Calculated properties

compound; symmetry; functional; absorption of a small sphere in water (400 to 700 nm) [μm²/μm³]; absorption of a small sphere in water (700 to 1350 nm) [μm²/μm³]
Au3Sb; Pm-3m; r2SCAN; 14; 4.2